compound & symmetry & functional & linear thermal expansion coefficient αa at 300 K [10⁻⁶/K] & thermal expansion coefficient along the b axis at 300 K [10⁻⁶/K] & axial thermal expansivity αc at 300 K [10⁻⁶/K] \\
\hline
CoRu & Pmma & r²SCAN & 12.5 & 8.3 & 10.1 \\
V3S & P42/nbc & r²SCAN & 6.7 & 6.7 & 11.1 \\
TiSn3O8 & Immm & r²SCAN & 4.9 & 3.3 & 5.0 \\
Ag2Ca & Imma & r²SCAN & 14.9 & 25.0 & 14.1 \\